Task: estimate the r²SCAN result for RbNaN4 (I4_1/amd).
Answer: interband ε2 (0.5 eV) 19, interband ε2 (0.75 eV) 12, interband ε2 (1 eV) 4.6, interband ε2 (1.25 eV) 1.7, interband ε2 (1.5 eV) 0.26 and interband ε2 (2 eV) 0.05

Task: estimate the r²SCAN result for PtAsO4 (I41md).
Answer: elastic constant (C11) 318 GPa, elastic constant (C12) 74.3 GPa, elastic constant (C13) 169 GPa, elastic constant (C33) 444 GPa, elastic constant (C44) 80.0 GPa and elastic constant (C66) 22.1 GPa

Q: What does r²SCAN give for Zr2VGe2 (P4/mbm)?
A: The states at the Fermi level per eV per atom of its element (Zr 4d) is 0.70, the states at the Fermi level per eV per atom of its element (V 3d) is 1.10, the states at the Fermi level per eV per atom of its element (Ge 4s) is 0.008 and the states at the Fermi level per eV per atom of its element (Ge 4p) is 0.087.

Q: What does r²SCAN give for V3S4 (C2/m)?
A: The rms displacement along one axis at 298 K (V) is 0.074 Å and the rms displacement along one axis at 298 K (S) is 0.073 Å.

Task: estimate the r²SCAN result for MnCoRhAl (F-43m).
Answer: log moment slope with log volume 0.74 and hydrostatic bulk modulus 167 GPa

Q: What does r²SCAN give for Ti6MoFe (I4/mmm) (+2.25% uniaxial strain along [001])?
A: The mean transverse strain is -0.583 %.

Q: What does r²SCAN+rVV10 give for BiInSe2 (R-3m)?
A: The shear modulus is 24 GPa and the Young's modulus is 60 GPa.

Task: estimate the optB88-vdW result for YScPdCu (F-43m).
Answer: density of states within about 0.2 eV of the Fermi level 0.746 states/eV per atom and mean Fermi velocity 4.668 10⁵ m/s

Task: estimate the r²SCAN+rVV10 result for SrLa4Bi5 (Immm).
Answer: permittivity at 633 nm (ε1) 6.2 and permittivity at 633 nm (ε2) 8.0

Task: estimate the r²SCAN result for A15 Nb3Si (Pm-3n) (at 600 K) (remark: metallic, and in good metals electrons carry most of the heat; by r2SCAN, their part is 6.5 W/(m K) at 300 K; the lattice part leaves out scattering by electrons, so may be too high).
Answer: lattice thermal conductivity 6.4 W/(m K), isotopically pure lattice thermal conductivity 6.4 W/(m K), lattice thermal conductivity in 100 nm grains 4.3 W/(m K), lattice thermal diffusivity 2.6 mm²/s, isochoric heat capacity 2.46 MJ/(m³ K) and heat capacity weighted anharmonic linewidth percent of frequency 4.7

Task: estimate the r²SCAN with HSE06 band edges result for Se_S in CdZn4Se4S (Imm2) (in the growth that favours it most).
Answer: formation energy with Fermi level in mid gap -0.08 eV

Q: What does r²SCAN give for KBaGdMo3O12 (C2)?
A: The mean Bader basin volume (K) is 18.5 Å³, the mean Bader basin volume (Ba) is 23.9 Å³, the mean Bader basin volume (Gd) is 14.2 Å³, the mean Bader basin volume (Mo) is 10.1 Å³ and the mean Bader basin volume (O) is 15.5 Å³.